First-principles data

Q: What does DFT (r2SCAN) give for orthorhombic Y2CuGe6 [Amm2]?
A: The Vzz(Cu) is -1.03 ×10²¹ V/m², the EFG asymmetry parameter η at the Cu site is 0.39, the magnitude of the Cu quadrupole coupling constant is 5.46 MHz and the Cu NQR frequency ν_NQR (highest line) is 2.80 MHz.

Q: What does DFT (r2SCAN) give for hexagonal SrMg2Cu9 [P6_3/mmc]?
A: The Vzz(Sr) is 2.75 ×10²¹ V/m², the EFG asymmetry parameter η at the Sr site is 0.00, the magnitude of the Sr quadrupole coupling constant is 20.3 MHz, the Sr NQR frequency ν_NQR (highest line) is 3.38 MHz, the Vzz(Mg) is 0.09 ×10²¹ V/m² and the EFG asymmetry parameter η at the Mg site is 0.00.

Q: What does r²SCAN+rVV10 give for triclinic C13H9I4N [P-1]?
A: The Vzz(N) is -2.38 ×10²¹ V/m², the EFG asymmetry parameter η at the N site is 0.22, the magnitude of the N quadrupole coupling constant is 1.18 MHz and the N NQR frequency ν_NQR (highest line) is 0.947 MHz.

Q: What does r²SCAN+rVV10 give for beta-tellurium dioxide?
A: The Vzz(Te) is -50.0 ×10²¹ V/m² and the EFG asymmetry parameter η at the Te site is 0.34.

Task: estimate the DFT (r2SCAN) result for SrSn(AsO4)2 [P-3].
Answer: Vzz(As) -7.86 ×10²¹ V/m², EFG asymmetry parameter η at the As site 0.00, magnitude of the As quadrupole coupling constant 59.1 MHz and As NQR frequency ν_NQR (highest line) 29.6 MHz

Task: estimate the DFT (r2SCAN) result for cubic bismuth orthosilicate [I-43d].
Answer: Vzz(Bi) -41.3 ×10²¹ V/m², EFG asymmetry parameter η at the Bi site 0.00, magnitude of the Bi quadrupole coupling constant 421 MHz, Bi NQR frequency ν_NQR (highest line) 70.2 MHz, Vzz(Si) 0.36 ×10²¹ V/m² and EFG asymmetry parameter η at the Si site 0.00

Task: estimate the DFT (r2SCAN) result for triclinic AuZn6Ga [P-1].
Answer: Vzz(Ga) 12.8 ×10²¹ V/m², EFG asymmetry parameter η at the Ga site 0.13, magnitude of the Ga quadrupole coupling constant 52.8 MHz and Ga NQR frequency ν_NQR (highest line) 26.5 MHz

Task: estimate the r²SCAN+rVV10 result for monoclinic NiPdSe4 [P2/m].
Answer: Vzz(Ni) 0.88 ×10²¹ V/m², EFG asymmetry parameter η at the Ni site 0.94, magnitude of the Ni quadrupole coupling constant 3.44 MHz and Ni NQR frequency ν_NQR (highest line) 1.96 MHz

Q: What does DFT (r2SCAN) give for rhombohedral CuZrNS [R-3m]?
A: The Vzz(Cu) is 1.74 ×10²¹ V/m², the EFG asymmetry parameter η at the Cu site is 0.00, the magnitude of the Cu quadrupole coupling constant is 9.26 MHz, the Cu NQR frequency ν_NQR (highest line) is 4.63 MHz, the Vzz(Zr) is 3.70 ×10²¹ V/m² and the EFG asymmetry parameter η at the Zr site is 0.00.

Q: What does r²SCAN+rVV10 give for monoclinic Sr2PaScAs4 [P2/m]?
A: The Vzz(Sc) is 0.35 ×10²¹ V/m², the EFG asymmetry parameter η at the Sc site is 0.66, the magnitude of the Sc quadrupole coupling constant is 1.85 MHz and the Sc NQR frequency ν_NQR (highest line) is 0.379 MHz.

Task: estimate the DFT (r2SCAN) result for tetragonal FrInPb [P4/nmm].
Answer: Vzz(Fr) 0.10 ×10²¹ V/m², EFG asymmetry parameter η at the Fr site 0.00, Vzz(In) -6.99 ×10²¹ V/m², EFG asymmetry parameter η at the In site 0.00, magnitude of the In quadrupole coupling constant 130 MHz and In NQR frequency ν_NQR (highest line) 21.7 MHz

Task: estimate the DFT (r2SCAN) result for rhombohedral Ba8PdAu4 [R-3m].
Answer: Vzz(Pd) -0.89 ×10²¹ V/m², EFG asymmetry parameter η at the Pd site 0.00, magnitude of the Pd quadrupole coupling constant 14.3 MHz and Pd NQR frequency ν_NQR (highest line) 4.28 MHz

Task: estimate the DFT (r2SCAN) result for Ti3WB4 [Pm].
Answer: Vzz(W) 6.10 ×10²¹ V/m² and EFG asymmetry parameter η at the W site 0.75

Q: What does DFT (r2SCAN) give for Sc2MgTiC [P4/mmm]?
A: The Vzz(Sc) is -8.06 ×10²¹ V/m², the EFG asymmetry parameter η at the Sc site is 0.10, the magnitude of the Sc quadrupole coupling constant is 42.9 MHz, the Sc NQR frequency ν_NQR (highest line) is 9.18 MHz, the Vzz(Mg) is 0.45 ×10²¹ V/m² and the EFG asymmetry parameter η at the Mg site is 0.34.

Task: estimate the r²SCAN+U result for trigonal NaNpSnBr6 [P-31c].
Answer: Vzz(Br) 15.8 ×10²¹ V/m², EFG asymmetry parameter η at the Br site 0.63, magnitude of the Br quadrupole coupling constant 118 MHz and Br NQR frequency ν_NQR (highest line) 62.7 MHz

Task: estimate the DFT (r2SCAN) result for hexagonal BaZnPb [P6_3/mmc].
Answer: Vzz(Ba) -1.00 ×10²¹ V/m², EFG asymmetry parameter η at the Ba site 0.00, magnitude of the Ba quadrupole coupling constant 5.73 MHz, Ba NQR frequency ν_NQR (highest line) 2.87 MHz, Vzz(Zn) 8.08 ×10²¹ V/m² and EFG asymmetry parameter η at the Zn site 0.00

Q: What does DFT (r2SCAN) give for monoclinic Y2Ni2Si2C [C2/m]?
A: The Vzz(Y) is 3.82 ×10²¹ V/m², the EFG asymmetry parameter η at the Y site is 0.41, the Vzz(Ni) is -2.51 ×10²¹ V/m², the EFG asymmetry parameter η at the Ni site is 0.64, the magnitude of the Ni quadrupole coupling constant is 9.82 MHz and the Ni NQR frequency ν_NQR (highest line) is 5.23 MHz.

Task: estimate the r²SCAN+rVV10 result for monoclinic TlGeBrF2 [P2_1/m].
Answer: Vzz(Tl) 3.76 ×10²¹ V/m², EFG asymmetry parameter η at the Tl site 0.38, Vzz(Ge) -17.2 ×10²¹ V/m², EFG asymmetry parameter η at the Ge site 0.43, magnitude of the Ge quadrupole coupling constant 81.4 MHz and Ge NQR frequency ν_NQR (highest line) 13.4 MHz

Task: estimate the r²SCAN+rVV10 result for KOsONCl5 [P21/m].
Answer: Vzz(K) 0.67 ×10²¹ V/m², EFG asymmetry parameter η at the K site 0.35, magnitude of the K quadrupole coupling constant 0.980 MHz, K NQR frequency ν_NQR (highest line) 0.500 MHz, Vzz(O) 8.30 ×10²¹ V/m² and EFG asymmetry parameter η at the O site 0.03

Task: estimate the DFT (r2SCAN) result for hexagonal W2Mn3Fe [P6_3/mmc].
Answer: Vzz(W) 7.47 ×10²¹ V/m², EFG asymmetry parameter η at the W site 0.75, Vzz(Mn) 1.52 ×10²¹ V/m², EFG asymmetry parameter η at the Mn site 0.64, magnitude of the Mn quadrupole coupling constant 12.1 MHz and Mn NQR frequency ν_NQR (highest line) 3.41 MHz

Q: What does DFT (r2SCAN) give for ThCu4Si3 [P4/mmm]?
A: The Vzz(Th) is 6.96 ×10²¹ V/m², the EFG asymmetry parameter η at the Th site is 0.00, the magnitude of the Th quadrupole coupling constant is 523 MHz, the Th NQR frequency ν_NQR (highest line) is 157 MHz, the Vzz(Cu) is -1.79 ×10²¹ V/m² and the EFG asymmetry parameter η at the Cu site is 0.40.

Task: estimate the DFT (r2SCAN) result for tetragonal ordered Hf0.5Ti0.5Au [P4mm].
Answer: Vzz(Hf) 8.27 ×10²¹ V/m², EFG asymmetry parameter η at the Hf site 0.00, magnitude of the Hf quadrupole coupling constant 674 MHz, Hf NQR frequency ν_NQR (highest line) 144 MHz, Vzz(Ti) 2.09 ×10²¹ V/m² and EFG asymmetry parameter η at the Ti site 0.00

Q: What does DFT (r2SCAN) give for monoclinic Au4Sn2Sb [P2_1/m]?
A: The Vzz(Sb) is 9.63 ×10²¹ V/m², the EFG asymmetry parameter η at the Sb site is 0.80, the magnitude of the Sb quadrupole coupling constant is 126 MHz and the Sb NQR frequency ν_NQR (highest line) is 34.6 MHz.

Q: What does DFT (r2SCAN) give for tetragonal Y2AgZn7 [P-4m2]?
A: The Vzz(Y) is 3.52 ×10²¹ V/m², the EFG asymmetry parameter η at the Y site is 0.10, the Vzz(Ag) is -5.25 ×10²¹ V/m² and the EFG asymmetry parameter η at the Ag site is 0.00.